Calculated properties

With DFT-r2SCAN, we obtain for MnHf4N5 in I4/m a magnetic moment of 0.00 μB/formula unit. Calculations on PtCo2 in Cmcm with rev-vdW-DF2 yield a magnetic moment of 3.83 μB per formula unit. Calculations on BaCaMn8As4 in P2/m with HSE12 (remark: another spin order may be lower) yield a magnetic moment of 34.05 μB/formula unit. With DFT-r2SCAN, we obtain for Gd2Si2O7 in P-1 (remark: the magnetic order is undecided) a magnetic moment of 0.00 μB per formula unit. With DFT-r2SCAN, we obtain for Th2Ru3Ga in R-3m a magnetic moment of 0.00 μB/formula unit. With DFT-PBEsol, we obtain for Ni10In6PbGe10 in Amm2 a net moment m per formula unit of 0.00 Bohr magnetons. With DFT-r2SCAN, we obtain for Mn8Ge2B3 in Pmmn a magnetic moment of 0.00 μB/formula unit. Calculations on Ca7FePt24O48 in Cmmm with DFT-r2SCAN (remark: the magnetic order is undecided) yield a magnetic moment of 4.01 μB per formula unit. With r2SCAN+D3, we obtain for SbBr3 in R3c a total magnetic moment per formula unit of 0.00 μB. With DFT-r2SCAN, we obtain for BaC6 in R-3m a net magnetic moment of 0.00 μB/formula unit. Calculations on SrCuCl4 in I4/mcm with DFT-PBEsol (remark: not the ground state) yield a total magnetic moment of 0.96 μB per formula unit. Calculations on Ba2Rh3ZnP4 in C222 with DFT-r2SCAN yield a net magnetic moment of 0.00 μB/formula unit. Calculations on FeCo3 in Immm with DFT-r2SCAN yield a net moment of 8.61 μB/formula unit. Calculations on Sr2FeNiO6 in Fm-3m with DFT-PBEsol yield a total magnetic moment of 4.30 μB/formula unit. With DFT (LDA), we obtain for Co2AgAl3 in P3m1 (remark: another spin order may be lower) a total magnetic moment of 3.03 μB/formula unit. With HSE12s, we obtain for RuPtNi2Ge2 in P4mm (remark: another spin order may be lower) a magnetic moment per formula unit of 2.00 μB.